Calculated properties

[revTPSS] MgAg5 in No. 65: net spin moment = 0.00 μ_B/atom
[DFT (LDA)] FePS4 in No. 12: net spin moment = 0.16 μ_B/atom
[r2SCAN+rVV10] V2MoSe4S2 in P3m1: net spin moment = 0.00 μ_B/atom
[DFT-HSE06] LiCuSn2TeSe2 in R3m: net spin moment = 0.00 μ_B/atom
[r2SCAN+U] NaCeScCl6 in C2/c: net spin moment = 0.22 μ_B/atom
[r2SCAN+rVV10] KLiSbCl6 in P-31c: net spin moment = 0.11 μ_B/atom
[r2SCAN+rVV10] LiPdH2F8 in P-1: net spin moment = 0.08 μ_B/atom
[r2SCAN+U+rVV10] CsCo2PdCl8 in No. 148: net spin moment = 0.42 μ_B/atom